Q: What does r2SCAN + spin-orbit coupling give for Sc₂CoZn (Cmcm, #63)?
A: The orbital moments (spins along c, Co) is 0.052 μB and the orbital moments (spins along b, Co) is 0.051 μB.

Q: What does DFT-r2SCAN give for MoPd₅Pt₂ (Pbam, #55)?
A: The electrons per atom (filled shells, Mo 4d) is 5.0, the band centre from the Fermi level (filled shells, Mo 4d) is -3.33 eV, the electrons per atom (filled shells, Pd 4d) is 9.2, the band centre from the Fermi level (filled shells, Pd 4d) is -2.98 eV, the electrons per atom (filled shells, Pt 5d) is 8.9 and the band centre from the Fermi level (filled shells, Pt 5d) is -3.47 eV.

Q: What does DFT-r2SCAN give for Ti₄VIr₃ (I4/mmm, #139)?
A: The bulk modulus is 220 GPa.

Task: estimate the r2SCAN+rVV10 result for Ta3Ag (Cmmm) (at 8 GPa).
Answer: density of states within about 0.2 eV of the Fermi level 0.743 states/eV per atom and mean Fermi velocity 4.294 10⁵ m/s

Task: estimate the DFT-r2SCAN result for SrRh₂Ga₂ (Fddd, #70).
Answer: states at the Fermi level 0.017 per eV per atom

Q: What does DFT-r2SCAN give for SrCaZnP2 (Cmc21)?
A: The lattice thermal conductivity in its best direction at 300 K by the Boltzmann equation in r2SCAN is 4.16 W/(m K) and the share of the lattice thermal conductivity in r2SCAN at 300 K that is left in grains of 50 nm is 65 %.

Task: estimate the r2SCAN with HSE06 band edges result for a Fe-site vacancy (VFe) in zuktamrurite (FeP₂) (growth conditions most conducive to defect formation) (remark: further charges may be stable).
Answer: formation energy with Fermi level at valence band top (charge +2) 1.40 eV, formation energy with Fermi level at valence band top (charge +1) 1.90 eV and formation energy with Fermi level at valence band top (charge 0) 2.57 eV

Q: What does DFT-r2SCAN give for the 151Eu Mössbauer spectrum of EuAu2 (Imma)?
A: The isomer shift against EuF3 (Eu) is -8.5 mm/s, the quadrupole coupling (Eu) is 3.83 mm/s, the field gradient Vzz (Eu) is 3.05 ×10²¹ V/m² and the field gradient's asymmetry (Eu) is 0.67.